{"formula": "trigonal YAgNiF6", "sg": "P-31c", "xc": "r2SCAN+U", "modulus of the nickel nuclear quadrupole coupling e²Qq/h [MHz]": 0.823, "highest nuclear quadrupole resonance frequency of nickel [MHz]": 0.412, "V_zz(F) [×10²¹ V/m²]": 5.11, "quadrupole asymmetry parameter for fluorine": 0.84}
{"formula": "tetragonal Cu2InAlTe4", "sg": "I-4", "xc": "r2SCAN+rVV10", "modulus of the aluminum nuclear quadrupole coupling e²Qq/h [MHz]": 0.836, "highest nuclear quadrupole resonance frequency of aluminum [MHz]": 0.251, "V_zz(Te) [×10²¹ V/m²]": -21.7, "quadrupole asymmetry parameter for tellurium": 0.75}
{"formula": "hexagonal La2Ga3Ge", "sg": "P-6m2", "xc": "r2SCAN meta-GGA", "modulus of the germanium nuclear quadrupole coupling e²Qq/h [MHz]": 35.3, "highest nuclear quadrupole resonance frequency of germanium [MHz]": 5.89}
{"formula": "BaCa2LaAu4", "sg": "R-3m", "xc": "r2SCAN meta-GGA", "modulus of the calcium nuclear quadrupole coupling e²Qq/h [MHz]": 2.75, "highest nuclear quadrupole resonance frequency of calcium [MHz]": 0.589, "V_zz(La) [×10²¹ V/m²]": -1.79, "quadrupole asymmetry parameter for lanthanum": 0.00, "modulus of the lanthanum nuclear quadrupole coupling e²Qq/h [MHz]": 8.92, "highest nuclear quadrupole resonance frequency of lanthanum [MHz]": 1.91}
{"formula": "C10H13ClN2O4S", "sg": "C2/m", "xc": "r2SCAN+rVV10", "modulus of the chlorine nuclear quadrupole coupling e²Qq/h [MHz]": 70.1, "highest nuclear quadrupole resonance frequency of chlorine [MHz]": 35.1}
{"formula": "hexagonal BaThN2", "sg": "P63/mmc", "xc": "r2SCAN meta-GGA", "modulus of the thorium nuclear quadrupole coupling e²Qq/h [MHz]": 2987, "highest nuclear quadrupole resonance frequency of thorium [MHz]": 896, "V_zz(N) [×10²¹ V/m²]": 1.28, "quadrupole asymmetry parameter for nitrogen": 0.00, "modulus of the nitrogen nuclear quadrupole coupling e²Qq/h [MHz]": 0.631, "highest nuclear quadrupole resonance frequency of nitrogen [MHz]": 0.473}
{"formula": "tetragonal Ca2Ni3CuGa4", "sg": "P-4m2", "xc": "r2SCAN meta-GGA", "modulus of the copper nuclear quadrupole coupling e²Qq/h [MHz]": 24.5, "highest nuclear quadrupole resonance frequency of copper [MHz]": 12.2}
{"formula": "tetragonal La2CoGa4Sn2", "sg": "I4/mmm", "xc": "r2SCAN meta-GGA", "modulus of the cobalt nuclear quadrupole coupling e²Qq/h [MHz]": 6.01, "highest nuclear quadrupole resonance frequency of cobalt [MHz]": 1.29, "V_zz(Ga) [×10²¹ V/m²]": 1.40, "quadrupole asymmetry parameter for gallium": 0.37, "modulus of the gallium nuclear quadrupole coupling e²Qq/h [MHz]": 5.78, "highest nuclear quadrupole resonance frequency of gallium [MHz]": 2.96}
{"formula": "orthorhombic ScPdGa", "sg": "Pnma", "xc": "r2SCAN meta-GGA", "modulus of the gallium nuclear quadrupole coupling e²Qq/h [MHz]": 46.1, "highest nuclear quadrupole resonance frequency of gallium [MHz]": 23.1}
{"formula": "Rb2CoRh2S4", "sg": "Fmmm", "xc": "r2SCAN meta-GGA", "modulus of the cobalt nuclear quadrupole coupling e²Qq/h [MHz]": 51.7, "highest nuclear quadrupole resonance frequency of cobalt [MHz]": 11.0, "V_zz(Rh) [×10²¹ V/m²]": -4.58, "quadrupole asymmetry parameter for rhodium": 0.75, "V_zz(S) [×10²¹ V/m²]": -4.43, "quadrupole asymmetry parameter for sulfur": 0.18}
{"formula": "C40H28N2NiO6", "sg": "P-1", "xc": "r2SCAN+rVV10", "modulus of the nickel nuclear quadrupole coupling e²Qq/h [MHz]": 7.54, "highest nuclear quadrupole resonance frequency of nickel [MHz]": 3.93}
{"formula": "Pd6InGa", "sg": "P4/mmm", "xc": "r2SCAN meta-GGA", "modulus of the gallium nuclear quadrupole coupling e²Qq/h [MHz]": 1.34, "highest nuclear quadrupole resonance frequency of gallium [MHz]": 0.671}
{"formula": "Mg2PdPt", "sg": "Cmmm", "xc": "r2SCAN meta-GGA", "modulus of the palladium nuclear quadrupole coupling e²Qq/h [MHz]": 72.7, "highest nuclear quadrupole resonance frequency of palladium [MHz]": 20.5}
{"formula": "rhombohedral BaMgPdAl", "sg": "R3m", "xc": "r2SCAN meta-GGA", "modulus of the magnesium nuclear quadrupole coupling e²Qq/h [MHz]": 13.5, "highest nuclear quadrupole resonance frequency of magnesium [MHz]": 4.05, "V_zz(Pd) [×10²¹ V/m²]": 3.79, "quadrupole asymmetry parameter for palladium": 0.00, "modulus of the palladium nuclear quadrupole coupling e²Qq/h [MHz]": 60.5, "highest nuclear quadrupole resonance frequency of palladium [MHz]": 18.2}
{"formula": "monoclinic Ca3Zr2TaN6", "sg": "C2/m", "xc": "r2SCAN meta-GGA", "modulus of the tantalum nuclear quadrupole coupling e²Qq/h [MHz]": 112, "highest nuclear quadrupole resonance frequency of tantalum [MHz]": 23.8}
{"formula": "Ba2NiIr3O12", "sg": "C2/m", "xc": "r2SCAN+U", "modulus of the nickel nuclear quadrupole coupling e²Qq/h [MHz]": 4.07, "highest nuclear quadrupole resonance frequency of nickel [MHz]": 2.11}
{"formula": "Ti2TaMo2", "sg": "R-3m", "xc": "r2SCAN meta-GGA", "modulus of the tantalum nuclear quadrupole coupling e²Qq/h [MHz]": 401, "highest nuclear quadrupole resonance frequency of tantalum [MHz]": 85.9, "V_zz(Mo) [×10²¹ V/m²]": -2.25, "quadrupole asymmetry parameter for molybdenum": 0.00, "modulus of the molybdenum nuclear quadrupole coupling e²Qq/h [MHz]": 1.20, "highest nuclear quadrupole resonance frequency of molybdenum [MHz]": 0.359}
{"formula": "orthorhombic NbAuZnAl", "sg": "Pmmm", "xc": "r2SCAN meta-GGA", "modulus of the zinc nuclear quadrupole coupling e²Qq/h [MHz]": 14.0, "highest nuclear quadrupole resonance frequency of zinc [MHz]": 4.17, "V_zz(Al) [×10²¹ V/m²]": 3.36, "quadrupole asymmetry parameter for aluminum": 0.14, "modulus of the aluminum nuclear quadrupole coupling e²Qq/h [MHz]": 11.9, "highest nuclear quadrupole resonance frequency of aluminum [MHz]": 3.56}
{"formula": "orthorhombic GdNiC2", "sg": "Amm2", "xc": "r2SCAN meta-GGA", "modulus of the nickel nuclear quadrupole coupling e²Qq/h [MHz]": 4.80, "highest nuclear quadrupole resonance frequency of nickel [MHz]": 2.54, "V_zz(C) [×10²¹ V/m²]": -2.98, "quadrupole asymmetry parameter for carbon": 0.28}
{"formula": "tetragonal TaNb2Al2", "sg": "P4/mbm", "xc": "r2SCAN meta-GGA", "modulus of the niobium nuclear quadrupole coupling e²Qq/h [MHz]": 23.8, "highest nuclear quadrupole resonance frequency of niobium [MHz]": 3.66, "V_zz(Al) [×10²¹ V/m²]": 1.00, "quadrupole asymmetry parameter for aluminum": 0.49, "modulus of the aluminum nuclear quadrupole coupling e²Qq/h [MHz]": 3.54, "highest nuclear quadrupole resonance frequency of aluminum [MHz]": 1.02}
{"formula": "monoclinic K4CuAgAs2", "sg": "C2/m", "xc": "r2SCAN+rVV10", "modulus of the arsenic nuclear quadrupole coupling e²Qq/h [MHz]": 45.1, "highest nuclear quadrupole resonance frequency of arsenic [MHz]": 22.9}
{"formula": "orthorhombic HfNbB3", "sg": "Cmcm", "xc": "r2SCAN meta-GGA", "modulus of the niobium nuclear quadrupole coupling e²Qq/h [MHz]": 40.1, "highest nuclear quadrupole resonance frequency of niobium [MHz]": 6.67}
{"formula": "monoclinic LiScIn2Br6", "sg": "P21/c", "xc": "r2SCAN+rVV10", "modulus of the scandium nuclear quadrupole coupling e²Qq/h [MHz]": 0.953, "highest nuclear quadrupole resonance frequency of scandium [MHz]": 0.183, "V_zz(In) [×10²¹ V/m²]": -1.58, "quadrupole asymmetry parameter for indium": 0.63, "modulus of the indium nuclear quadrupole coupling e²Qq/h [MHz]": 29.6, "highest nuclear quadrupole resonance frequency of indium [MHz]": 4.77}
{"formula": "rhombohedral CuZn2GaSe4", "sg": "R3m", "xc": "r2SCAN meta-GGA", "modulus of the gallium nuclear quadrupole coupling e²Qq/h [MHz]": 5.11, "highest nuclear quadrupole resonance frequency of gallium [MHz]": 2.56}